At the r2SCAN+rVV10 level, a neutral Se vacancy in CuMnInSe3 (Cm) shows a change of the net moment by a vacancy of 0.00 μB.
At the DFT (r2SCAN) level, the neutral oxygen vacancy in spinel Ti<sub>2</sub>LiO<sub>4</sub> (Fd-3m, No. 227) shows a change of the net moment by a vacancy of -0.45 μB.
According to DFT (r2SCAN), the neutral nickel vacancy in rock-salt nickelous oxide has a change of the net moment by a vacancy of 0.00 μB.
According to DFT (r2SCAN), the neutral nitrogen vacancy in orthorhombic zinc germanium dinitride has a change of the net moment by a vacancy of 1 μB.
According to DFT (r2SCAN), the neutral oxygen vacancy in ordered Rb<sub>0.5</sub>K<sub>0.5</sub>WO<sub>3</sub> (Fm-3m, No. 225) has a change of the net moment by a vacancy of 1.58 μB.
According to DFT (r2SCAN), a neutral Ta vacancy in MgTa2N4 (Cmcm) has a change of the net moment by a vacancy of 0.00 μB.
According to r2SCAN+U, the neutral oxygen vacancy in TaCrPt<sub>2</sub>O<sub>8</sub> (Immm, No. 71) has a change of the net moment by a vacancy of 0.00 μB.
According to DFT (r2SCAN), the neutral bismuth vacancy in BiLiS<sub>2</sub> (Fdd2, No. 43) has a change of the net moment by a vacancy of 0.00 μB.
According to DFT (r2SCAN), a neutral Mg vacancy in Mg2ZnTe3 (Cc) has a change of the net moment by a vacancy of 0.00 μB.
At the DFT (r2SCAN) level, the neutral oxygen vacancy in Al<sub>6</sub>Sc<sub>4</sub>MgO<sub>16</sub> (P2/c, No. 13) shows a change of the net moment by a vacancy of 0.00 μB.
According to DFT (r2SCAN), the neutral magnesium vacancy in TiMgSi<sub>2</sub>Te<sub>6</sub> (R3, No. 146) has a change of the net moment by a vacancy of 0.00 μB.
At the DFT (r2SCAN) level, the neutral nitrogen vacancy in Fe<sub>2</sub>La<sub>2</sub>Ge<sub>2</sub>N (C2/m, No. 12) shows a change of the net moment by a vacancy of 0.00 μB.
At the DFT (r2SCAN) level, the neutral copper vacancy in GaInCuAgTe<sub>4</sub> (I-4, No. 82) shows a change of the net moment by a vacancy of 0.00 μB.
According to DFT (r2SCAN), a neutral O vacancy in KTaO3 (Pm-3m) has a change of the net moment by a vacancy of 0.00 μB.
According to r2SCAN+U, the neutral titanium vacancy in VTiLiO<sub>4</sub> (P4<sub>3</sub>22, No. 95) has a change of the net moment by a vacancy of 0.00 μB.